{"formula": "Pb2Sn2HgS5", "sg": "Cm, no. 8", "xc": "HSE06", "unit cell volume [Å³]": 520.3, "number of atoms in the cell": 20}
{"formula": "ZrTa5Ru6", "sg": "P2/m", "xc": "r²SCAN", "unit cell volume [Å³]": 191.4, "number of formula units Z": 1}
{"formula": "Hf2ZrSiO8", "sg": "P-42m, no. 111", "xc": "r²SCAN", "unit cell volume [Å³]": 124.8, "number of formula units Z": 1}
{"formula": "MgHgZnS3", "sg": "P3m1, no. 156", "xc": "WC", "unit cell volume (12 atoms) [Å³]": 268.3}
{"formula": "LaRh2B3", "sg": "P6/mmm, no. 191", "xc": "r²SCAN", "unit cell volume [Å³]": 78.36, "number of formula units Z": 1}
{"formula": "Cu2TlBSe4", "sg": "I-4, no. 82", "xc": "SevenNet-0 (machine-learned potential)", "unit cell volume (16 atoms) [Å³]": 347.3}
{"formula": "SrN2", "sg": "I4/mmm", "xc": "BEEF-vdW", "unit cell volume [Å³]": 94.38, "number of atoms in the cell": 6}
{"formula": "AgGaO2", "sg": "R3m, no. 160", "xc": "LDA", "unit cell volume (hexagonal axes, Z = 3) [Å³]": 154.7}
{"formula": "mullite-type Bi2Ga4O9", "xc": "r²SCAN", "unit cell volume [Å³]": 390.9, "number of formula units Z": 2, "volume per atom [Å³]": 13.03}
{"formula": "Ti3As2S6", "sg": "R-3m, no. 166", "xc": "r2SCAN+rVV10", "unit cell volume (hexagonal axes) [Å³]": 657.4, "number of formula units Z": 3}
{"formula": "AlBN2", "sg": "P3m1, no. 156", "xc": "PBE", "unit cell volume [Å³]": 33.47, "number of formula units Z": 1}
{"formula": "Li2Fe3VO8", "sg": "Imm2", "xc": "HSE06", "unit cell volume [Å³]": 284.2, "number of atoms in the cell": 28, "volume per atom [Å³]": 10.15}
{"formula": "Th3P4-type La3Te4", "xc": "PBE", "unit cell volume (Z = 4) [Å³]": 909.7, "volume per atom [Å³]": 32.49}
{"formula": "In3Ga3As2Bi4", "sg": "Pmm2, no. 25", "xc": "PBEsol", "unit cell volume [Å³]": 377.0, "number of atoms in the cell": 12}
{"formula": "BaSrSiO4", "sg": "Pnma, no. 62", "xc": "r²SCAN", "unit cell volume [Å³]": 413.6, "number of formula units Z": 4}
{"formula": "Cs2Na2SIBr", "sg": "I4mm", "xc": "r²SCAN", "unit cell volume [Å³]": 560.9, "number of atoms in the cell": 14, "volume per atom [Å³]": 40.06}
{"formula": "Cd2HgZnS4", "sg": "P1, no. 1", "xc": "r²SCAN", "unit cell volume (16 atoms) [Å³]": 384.1, "volume per atom [Å³]": 24.00}
{"formula": "CaScNi2As2", "sg": "P6_3/mmc, no. 194", "xc": "r²SCAN", "unit cell volume (Z = 2) [Å³]": 205.4, "volume per atom [Å³]": 17.12}
{"formula": "PbGe3Te4", "sg": "R3m, no. 160", "xc": "r2SCAN+rVV10", "unit cell volume (hexagonal axes, Z = 3) [Å³]": 723.8}
{"formula": "CoAg2Cu", "sg": "C2/m, no. 12", "xc": "SevenNet-0 (machine-learned potential)", "unit cell volume (Z = 2) [Å³]": 120.0, "volume per atom [Å³]": 15.00}
{"formula": "Te4Sb3AsSe2", "sg": "Cm, no. 8", "xc": "r2SCAN+D3(BJ)", "unit cell volume [Å³]": 596.8, "number of atoms in the cell": 20}
{"formula": "CaY2Ru", "sg": "P4/mmm", "xc": "PBEsol", "unit cell volume (4 atoms) [Å³]": 109.2}
{"formula": "MoRu3Ge4", "sg": "R3, no. 146", "xc": "PET-OMAD-S (machine-learned potential)", "unit cell volume (hexagonal axes) [Å³]": 343.8, "number of atoms in the cell": 24, "volume per atom [Å³]": 14.33}
{"formula": "ThSi2", "sg": "P6/mmm, no. 191", "xc": "r2SCAN+rVV10", "unit cell volume [Å³]": 60.81, "number of formula units Z": 1, "volume per atom [Å³]": 20.27}